Computed values

1. monoclinic ordered Y<sub>3</sub>Ta<sub>0.5</sub>Nb<sub>0.5</sub>O<sub>7</sub> in #12, neutral interstitial niobium, 44-atom simulation cell, with respect to the elemental phases: SevenNet-l3i5 (machine-learned potential) ΔE<sub>f</sub> 3.54 eV
2. tetragonal SrMg<sub>6</sub>Al<sub>2</sub> in #123: GGA-PBEsol bulk modulus B 40 GPa
3. triclinic C<sub>16</sub>H<sub>16</sub>ClN<sub>3</sub>O<sub>4</sub> in #2: r2SCAN + spin-orbit coupling spin splitting of the valence band 0.00 meV, valence-band spin-splitting constant 0.00 eV Å, conduction-electron spin splitting 0.00 meV, spin-splitting coefficient α for conduction electrons 0.00 eV Å
4. C14H18Cl2N2Pd in P-1: r2SCAN+rVV10 elastic stiffness constant C<sub>11</sub> 27.6 GPa, elastic stiffness constant C<sub>12</sub> 10.6 GPa, elastic stiffness constant C<sub>13</sub> 12.3 GPa, elastic stiffness constant C<sub>22</sub> 11.5 GPa, elastic stiffness constant C<sub>23</sub> 8.5 GPa, elastic stiffness constant C<sub>33</sub> 20.3 GPa
5. orthorhombic dititanium oxide in #63: HSE (remark: doubtful: it includes the strain energy of another functional's geometry) E<sub>form</sub> -1.85 eV per atom
6. cubic lanthanum cerate in #227: r²SCAN EFG V<sub>zz</sub> (La) -12.1 ×10²¹ V/m², EFG asymmetry (La) 0.00, abs(C<sub>Q</sub>) for La 60.3 MHz, highest nuclear quadrupole resonance frequency of lanthanum 12.9 MHz, EFG V<sub>zz</sub> (Ce) 34.5 ×10²¹ V/m², EFG asymmetry (Ce) 0.00
7. tetragonal Y<sub>2</sub>HfGa<sub>2</sub> in #127, (100) facet, thickness t = 10.9 Å: r²SCAN computed energy gap 0.00 eV
8. monoclinic Sn<sub>2</sub>PO<sub>4</sub> in #5: r2SCAN+rVV10 DOS(E<sub>F</sub>) 0.067 per eV per atom
9. rhombohedral HfZr<sub>2</sub>Ti<sub>4</sub>N<sub>7</sub> in #160, lead at the titanium position (site 1 of 4), dopant: Pb, 25%: r²SCAN DOS near E<sub>F</sub> (about ±0.4 eV) 0.270 states/eV per atom
10. rhombohedral BaPd<sub>6</sub>Ga<sub>12</sub> in #166: r²SCAN imaginary part of the interband dielectric function at 3 eV 12, imaginary part of the interband dielectric function at 5 eV 6.6
11. monoclinic Ca<sub>3</sub>GdSb<sub>3</sub> in #9: r2SCAN+rVV10 EFG V<sub>zz</sub> (Gd) -3.53 ×10²¹ V/m², EFG asymmetry (Gd) 0.37, abs(C<sub>Q</sub>) for Gd 108 MHz, highest nuclear quadrupole resonance frequency of gadolinium 55.4 MHz
12. orthorhombic ZrAgZnSn in #47: LDA DOS near E<sub>F</sub> (about ±0.4 eV) 0.369 states/eV per atom
13. orthorhombic FrNiCoF<sub>6</sub> in #74: r2SCAN+U Curie temp. 91 K, T<sub>MF</sub> 183 K, Θ<sub>CW</sub> -286 K, magnon bandwidth 61 meV, spin-wave exchange stiffness D 151 meV Å², micromagnetic exchange stiffness 0.87 pJ/m
14. orthorhombic Pd<sub>2</sub>SnP in #62: r²SCAN unscreened free-carrier plasma energy ħω_p 4.14 eV, minimum Drude plasma frequency over polarization directions 2.78 eV, lowest plasmon energy 17.35 eV, plasmonic quality factor −ε<sub>1</sub>/ε<sub>2</sub> at 633 nm 0.27, solar absorptance of an opaque sample 37 %, visible light transmittance of a 10 nm film 22 %
15. monoclinic InGaB<sub>3</sub>As<sub>5</sub> in #8: PET-MAD-S 1.6 (machine-learned potential) bulk modulus B 96 GPa
16. film of TiSi<sub>2</sub>(010) [Cmcm] on cubic SrTiO<sub>3</sub>(100): r2SCAN+rVV10 with HSE06 band edges (remark: this method failed a lab check: a barrier's change between two metals on one substrate) Schottky barrier to the conduction band 0.338 eV, Schottky barrier to the valence band 3.00 eV
17. a-Al<sub>0.8</sub>P<sub>0.2</sub>O<sub>1.7</sub>: r2SCAN+rVV10 (remark: a learned potential made the glass; this method failed its lab check; its conductivities tend to be low) AF thermal conductivity at 100 K 0.469 W/m·K, AF thermal conductivity at 150 K 0.709 W/m·K, AF thermal conductivity at 200 K 0.890 W/m·K, AF thermal conductivity at 250 K 1.02 W/m·K, AF thermal conductivity at 400 K 1.25 W/m·K, AF thermal conductivity at 500 K 1.33 W/m·K
18. tetragonal Sc<sub>2</sub>Cu<sub>2</sub>Sn in #127: r²SCAN bulk modulus B 97 GPa
19. tetragonal BaSrLa<sub>2</sub>Ir in #123: r²SCAN avg. Bader vol. (Ba) 44.9 Å3, avg. Bader vol. (Sr) 26.0 Å3, avg. Bader vol. (La) 44.1 Å3, avg. Bader vol. (Ir) 44.8 Å3
20. triclinic SrCaYBiO<sub>6</sub> in #2: r²SCAN elastic stiffness constant C<sub>45</sub> -3.0 GPa, elastic stiffness constant C<sub>46</sub> 3.2 GPa, elastic stiffness constant C<sub>56</sub> -1.9 GPa
21. orthorhombic Ti<sub>2</sub>Pd<sub>8</sub>P in #71: r²SCAN abs. cross section per particle volume (small sphere in water, 400–700 nm) 10 μm²/μm³, abs. cross section per particle volume (small sphere in water, 700–1350 nm) 3.1 μm²/μm³
22. tetragonal ordered ZrTaSe<sub>0.75</sub>S<sub>0.25</sub> in #107: rVV10 volume per atom 20.4 Å3/atom
23. Ca2HoTaO6 in P21/c, at 300 K: r²SCAN cubic anharmonic force as a percentage of the harmonic force at classical thermal displacements 16, four-phonon percentage of the total scattering rate of heat-carrying phonons 16, percentage contribution of tunneling to thermal conductivity 18
24. La3PdAu2Hg2In in Amm2: r²SCAN maximum ρλ over the transport axes 24.2 ×10⁻¹⁶ Ω m²
25. film of Sc(0001) on LiF(110) (rock salt type): r2SCAN+rVV10 with HSE06 band edges Schottky barrier to the conduction band 3.85 eV
26. orthorhombic ordered CrTa<sub>0.5</sub>Nb<sub>0.5</sub>C<sub>2</sub> in #74, Imma configuration, 62% heteroatomic pairs: PET-OMat-S (machine-learned potential) (remark: not the ground state) Voigt–Reuss–Hill shear modulus 141.5 GPa, polycrystalline Young's modulus (Hill) 351.9 GPa, highest zone-center phonon frequency of the computed cell 788.1 cm^-1, E − E(P2/m ordering) 27.40 meV/atom, Poisson's ratio (Voigt–Reuss–Hill average) 0.243, polycrystalline longitudinal sound velocity 6.947 km s⁻¹
27. Eu2RuH6 in Fm-3m: r²SCAN crystal density 6.57 g/cm^3, formation energy with respect to competing phases -213 meV/atom, atomisation energy per atom 3.43 eV per atom
28. La2ZnO4 in Pnma: r2SCAN (on a learned potential's structures, which DFT didn't relax again where its forces were small, with any size correction from that potential's own relaxations) diffusion barrier of interstitial hydrogen along the most favourable path 0.373 eV
29. trigonal Cs<sub>3</sub>Cd<sub>2</sub>MnF<sub>9</sub> in #164: r2SCAN+U net magnetic moment μ 0.00 μ_B/atom
30. orthorhombic Cu<sub>2</sub>MgSiSe<sub>2</sub>S<sub>2</sub> in #42, vacancy on the copper sublattice: r2SCAN with HSE06 band edges acceptor ionization energy (-/0) 0.14 eV, acceptor level (-/0) below E<sub>c</sub> 2.27 eV
31. tetragonal K<sub>5</sub>Te<sub>3</sub> in #87: HSE06 + spin-orbit coupling σ<sub>aa</sub>/τ at zero doping and T = 600 K 0.00054 ×10¹⁸ per Ω m s, σ<sub>aa</sub>/τ at zero doping and T = 900 K 0.0064 ×10¹⁸ per Ω m s, intrinsic σ/τ along c at 600 K 0.13 ×10¹⁸ per Ω m s, intrinsic σ/τ along c at 900 K 2.0 ×10¹⁸ per Ω m s
32. Th3P4-type La<sub>3</sub>Te<sub>4</sub>: HSE DOS near E<sub>F</sub> (about ±0.4 eV) 0.623 states/eV per atom